Computed values

With r²SCAN + SOC, we obtain for RbGaCl₃ (rubidium gallium chloride) (space group P2₁/c) an energy separation of the spin-split valence bands of 0.00 meV, an α (VB spin splitting) of 0.00 eV Å, a spin-orbit-induced spin splitting in the conduction band of 0.00 meV and a linear spin-splitting coefficient of the conduction band of 0.00 eV Å.
With r²SCAN + SOC, we obtain for InV3O9 (space group C2/c) an energy separation of the spin-split valence bands of 0.00 meV, an α (VB spin splitting) of 0.00 eV Å, a spin-orbit-induced spin splitting in the conduction band of 0.00 meV and a linear spin-splitting coefficient of the conduction band of 0.00 eV Å.
Calculations on Ag2TeSe2S (space group Cc) with r²SCAN + SOC yield an energy separation of the spin-split valence bands of 0.00 meV, an α (VB spin splitting) of 0.21 eV Å, a spin-orbit-induced spin splitting in the conduction band of 36 meV and a linear spin-splitting coefficient of the conduction band of 0.52 eV Å.
Calculations on Cs₂BaI₄ (cesium barium iodide) (space group C2/m) with r²SCAN + SOC yield an energy separation of the spin-split valence bands of 0.00 meV, an α (VB spin splitting) of 0.00 eV Å, a spin-orbit-induced spin splitting in the conduction band of 0.00 meV and a linear spin-splitting coefficient of the conduction band of 0.00 eV Å.
With r²SCAN + SOC, we obtain for Ba₂GeS₄ (space group P2₁/m) an energy separation of the spin-split valence bands of 0.00 meV, an α (VB spin splitting) of 0.00 eV Å, a spin-orbit-induced spin splitting in the conduction band of 0.00 meV and a linear spin-splitting coefficient of the conduction band of 0.00 eV Å.
Calculations on Ba₄Sb₄Se₁₁ (space group Pnnm) with r²SCAN + SOC yield an energy separation of the spin-split valence bands of 0.00 meV, an α (VB spin splitting) of 0.00 eV Å, a spin-orbit-induced spin splitting in the conduction band of 0.00 meV and a linear spin-splitting coefficient of the conduction band of 0.00 eV Å.
With r²SCAN + SOC, we obtain for Cs₂LaBiS₄ (cesium lanthanum bismuth sulfide) (space group P2/m) an energy separation of the spin-split valence bands of 0.00 meV, an α (VB spin splitting) of 0.00 eV Å, a spin-orbit-induced spin splitting in the conduction band of 0.00 meV and a linear spin-splitting coefficient of the conduction band of 0.00 eV Å.
Calculations on Ba₂InPaO₆ (barium indium protactinium oxide) (space group Fm3̄m) with r²SCAN + SOC yield an energy separation of the spin-split valence bands of 0.00 meV, an α (VB spin splitting) of 0.00 eV Å, a spin-orbit-induced spin splitting in the conduction band of 0.00 meV and a linear spin-splitting coefficient of the conduction band of 0.00 eV Å.
With r²SCAN + SOC, we obtain for dialuminum tritelluride (space group R3) an energy separation of the spin-split valence bands of 0.00 meV, an α (VB spin splitting) of 0.06 eV Å and a spin-orbit-induced spin splitting in the conduction band of 21 meV.
With r²SCAN + SOC, we obtain for lanthanum(III) phosphate (space group I4₁/a) an energy separation of the spin-split valence bands of 0.00 meV, an α (VB spin splitting) of 0.00 eV Å, a spin-orbit-induced spin splitting in the conduction band of 0.00 meV and a linear spin-splitting coefficient of the conduction band of 0.00 eV Å.
With r²SCAN + SOC, we obtain for Sr₃OS₂ (space group P3̄m1) an energy separation of the spin-split valence bands of 0.00 meV, an α (VB spin splitting) of 0.00 eV Å, a spin-orbit-induced spin splitting in the conduction band of 0.00 meV and a linear spin-splitting coefficient of the conduction band of 0.00 eV Å.
Calculations on pentasodium aluminate (space group Pbca) with r²SCAN + SOC yield an energy separation of the spin-split valence bands of 0.00 meV, an α (VB spin splitting) of 0.00 eV Å, a spin-orbit-induced spin splitting in the conduction band of 0.00 meV and a linear spin-splitting coefficient of the conduction band of 0.00 eV Å.
Calculations on PbLa₂Br₂ (lead lanthanum bromide) (space group R3̄m) with r²SCAN + SOC yield an energy separation of the spin-split valence bands of 0.00 meV, an α (VB spin splitting) of 0.00 eV Å, a spin-orbit-induced spin splitting in the conduction band of 0.00 meV and a linear spin-splitting coefficient of the conduction band of 0.00 eV Å.
With r²SCAN + SOC, we obtain for La2GeO4(CO3) (space group P-1) an energy separation of the spin-split valence bands of 0.00 meV, an α (VB spin splitting) of 0.00 eV Å, a spin-orbit-induced spin splitting in the conduction band of 0.00 meV and a linear spin-splitting coefficient of the conduction band of 0.00 eV Å.
Calculations on lutetium oxide bromide (space group R3̄m) with r²SCAN + SOC yield an energy separation of the spin-split valence bands of 0.00 meV, an α (VB spin splitting) of 0.00 eV Å, a spin-orbit-induced spin splitting in the conduction band of 0.00 meV and a linear spin-splitting coefficient of the conduction band of 0.00 eV Å.
With r²SCAN + SOC, we obtain for Y₆UO₁₂ (yttrium uranium oxide) (space group R3̄) an energy separation of the spin-split valence bands of 0.00 meV, an α (VB spin splitting) of 0.00 eV Å, a spin-orbit-induced spin splitting in the conduction band of 0.00 meV and a linear spin-splitting coefficient of the conduction band of 0.00 eV Å.
Calculations on Na2AgPaBr8 (space group P2/m) with r²SCAN + SOC yield an energy separation of the spin-split valence bands of 0.00 meV, an α (VB spin splitting) of 0.00 eV Å, a spin-orbit-induced spin splitting in the conduction band of 0.00 meV and a linear spin-splitting coefficient of the conduction band of 0.00 eV Å.
Calculations on KBBr4 (space group Pmn21) with r²SCAN + SOC yield an energy separation of the spin-split valence bands of 10 meV, an α (VB spin splitting) of 0.12 eV Å and a spin-orbit-induced spin splitting in the conduction band of 0.00 meV.
With r²SCAN + SOC, we obtain for C₉H₁₂N₆OS (space group P1̄) an energy separation of the spin-split valence bands of 0.00 meV, an α (VB spin splitting) of 0.00 eV Å, a spin-orbit-induced spin splitting in the conduction band of 0.00 meV and a linear spin-splitting coefficient of the conduction band of 0.00 eV Å.
With r²SCAN + SOC, we obtain for β-trilithium hexafluorogallate an energy separation of the spin-split valence bands of 0.00 meV, an α (VB spin splitting) of 0.00 eV Å, a spin-orbit-induced spin splitting in the conduction band of 0.00 meV and a linear spin-splitting coefficient of the conduction band of 0.00 eV Å.
With r²SCAN + SOC, we obtain for GaRb₂BS₄ (space group Fddd) an energy separation of the spin-split valence bands of 0.00 meV, an α (VB spin splitting) of 0.00 eV Å, a spin-orbit-induced spin splitting in the conduction band of 0.00 meV and a linear spin-splitting coefficient of the conduction band of 0.00 eV Å.
Calculations on rubidium orthoborate (space group P2₁/c) with r²SCAN + SOC yield an energy separation of the spin-split valence bands of 0.00 meV, an α (VB spin splitting) of 0.00 eV Å, a spin-orbit-induced spin splitting in the conduction band of 0.00 meV and a linear spin-splitting coefficient of the conduction band of 0.00 eV Å.
Calculations on C₂H₆CsF₂Ga (space group C2/c) with r²SCAN + SOC yield an energy separation of the spin-split valence bands of 0.00 meV, an α (VB spin splitting) of 0.00 eV Å, a spin-orbit-induced spin splitting in the conduction band of 0.00 meV and a linear spin-splitting coefficient of the conduction band of 0.00 eV Å.
Calculations on yttrium(III) phosphate (space group Cmcm) with r²SCAN + SOC yield an energy separation of the spin-split valence bands of 0.00 meV, an α (VB spin splitting) of 0.00 eV Å, a spin-orbit-induced spin splitting in the conduction band of 0.00 meV and a linear spin-splitting coefficient of the conduction band of 0.00 eV Å.
With r²SCAN + SOC, we obtain for LiMg2ReN4 (space group Pmn21) an energy separation of the spin-split valence bands of 0.00 meV, a spin-orbit-induced spin splitting in the conduction band of 0.00 meV and a linear spin-splitting coefficient of the conduction band of 0.09 eV Å.
With r²SCAN + SOC, we obtain for K₂Ag₂TiS₄ (potassium silver titanium sulfide) (space group C222) an energy separation of the spin-split valence bands of 12 meV and a spin-orbit-induced spin splitting in the conduction band of 0.00 meV.
With r²SCAN + SOC, we obtain for Tl2Hg3F8 (space group C2/m) an energy separation of the spin-split valence bands of 0.00 meV, an α (VB spin splitting) of 0.00 eV Å, a spin-orbit-induced spin splitting in the conduction band of 0.00 meV and a linear spin-splitting coefficient of the conduction band of 0.00 eV Å.
With r²SCAN + SOC, we obtain for Cs2HfIBr5 (space group I4mm) an energy separation of the spin-split valence bands of 0.00 meV and a spin-orbit-induced spin splitting in the conduction band of 0.00 meV.
Calculations on Rb2LiBrF6 (space group Pmmn) with r²SCAN + SOC yield an energy separation of the spin-split valence bands of 0.00 meV, an α (VB spin splitting) of 0.00 eV Å, a spin-orbit-induced spin splitting in the conduction band of 0.00 meV and a linear spin-splitting coefficient of the conduction band of 0.00 eV Å.
Calculations on Ba₃Lu₄O₉ (barium lutetium oxide) (space group R32) with r²SCAN + SOC yield an energy separation of the spin-split valence bands of 0.00 meV and a spin-orbit-induced spin splitting in the conduction band of 0.00 meV.
Calculations on Na3TlCl6 (space group C2) with r²SCAN + SOC yield an energy separation of the spin-split valence bands of 0.00 meV and a spin-orbit-induced spin splitting in the conduction band of 0.00 meV.
Calculations on K₂GeBr₂Cl₂ (space group I4/mmm) with r²SCAN + SOC yield an energy separation of the spin-split valence bands of 0.00 meV, an α (VB spin splitting) of 0.00 eV Å, a spin-orbit-induced spin splitting in the conduction band of 0.00 meV and a linear spin-splitting coefficient of the conduction band of 0.00 eV Å.